Simulation summary

compound; symmetry; functional; remark; result
hauerite (MnS₂); -; r²SCAN+rVV10; in its own antiferromagnetic order; magnetic moment 0.00 μB per formula unit
tetragonal Ge1 O4 V1; I4₁md; r²SCAN+U; -; magnetic moment 0.00 μB per formula unit
rhombohedral Nb3 O12 Rb4 Sb1; R-3m; r²SCAN; -; net magnetic moment 0.00 μB per formula unit
rhombohedral O6 Ti1 Y3; R3; LDA; another spin order may be lower; net moment 1.0 μB/formula unit
orthorhombic Co2 Mg1 Ni2 Y1; Imm2; GGA-PBEsol; -; net magnetic moment 2.49 μB/formula unit
orthorhombic Cs2 N12 Zn1; Pca2₁; r²SCAN; -; net magnetic moment 0.00 μB per formula unit
monoclinic I4 Nb2 Se3 Te1; Cm; r²SCAN+rVV10; -; total magnetic moment 0.00 μB per formula unit
monoclinic Al1 Cl5 Mn1; C2/c; r²SCAN+U; -; total spin moment 0.00 μB/formula unit
tetragonal Cs2 F5 Mo1 O1; I4mm; optB88-vdW; another spin order may be lower; total spin moment 1.00 μB per formula unit
monoclinic O8 Ti1 V2 W1; P2/m; TPSS; another spin order may be lower; total spin moment per formula unit 3.39 μB
Pb2CdV2O8; P21/m; PBE+U; -; total magnetic moment per formula unit 0.00 μB
AgZn3ScSe5; C2221; r²SCAN+rVV10; -; magnetic moment 0.00 μB per formula unit
hexagonal Co1 Hf3 Sb3 Zr2; P6₃/mcm; r²SCAN+rVV10; -; net magnetic moment 0.00 μB per formula unit
monoclinic Co1 F6 Mn2; P2/m; r²SCAN+U; the magnetic order is undecided; total magnetic moment 10.00 μB/formula unit
rhombohedral Bi2 Mg1 Mn1 O6; R3; r²SCAN+U; -; net magnetic moment 0.00 μB per formula unit
orthorhombic Cu3 La1; Cmcm; r²SCAN; -; total magnetic moment 0.00 μB/formula unit
orthorhombic Cd4 Pr1 Pt1; Cmcm; r²SCAN; 4f moments left out; magnetic moment per formula unit 0.00 μB
monoclinic Co1 In2 Pd3; Cm; GGA-PBEsol; another spin order may be lower; magnetic moment 1.46 μB/formula unit
orthorhombic P4 Pd1 Sr3; Immm; r²SCAN; -; total magnetic moment 0.00 μB per formula unit
TaMnPd6; P4/mmm; r²SCAN; -; magnetic moment 4.65 μB/formula unit
rhombohedral Mg1 O3 V1; R3c; r²SCAN; -; magnetic moment 1.0 μB per formula unit
orthorhombic Cs1 I5 Sn2; Cmmm; r²SCAN+rVV10; -; magnetic moment per formula unit 0.00 μB
tetragonal Ba1 S3; P-42₁m; r²SCAN; -; magnetic moment per formula unit 0.00 μB
rhombohedral Bi2 Li1 O6 Ru1; R3; AM05; not the ground state; total spin moment 1.90 μB/formula unit
monoclinic F4 H7 Mg6 N1 O10; P2₁; r²SCAN+rVV10; -; net magnetisation per formula unit 0.00 Bohr magnetons
rhombohedral Bi1 Cr1 O3; R3c; PBEsol+SOC; -; total spin moment 0.00 μB per formula unit
monoclinic O6 Pa1 Ra2 Sr1; C2/m; r²SCAN; -; magnetic moment per formula unit 1.0 μB
monoclinic Ba2 Co1 Cu1 N2; P2₁/m; r²SCAN; -; total magnetic moment 0.00 μB per formula unit
tetragonal Hf1 O6 Ru1 Sn2; P4/mmm; WC; another spin order may be lower; net moment 0.86 μB/formula unit
orthorhombic Br1 In1; Cmcm; HSE06+D3; -; net moment per formula unit 0.00 μB
tetragonal In5 Pd1 Y1; P4/mmm; r²SCAN; -; magnetic moment 0.00 μB per formula unit
rhombohedral Cr2 Fe15 Sm2; R-3m; r²SCAN; 4f moments left out; magnetic moment per formula unit 36.17 μB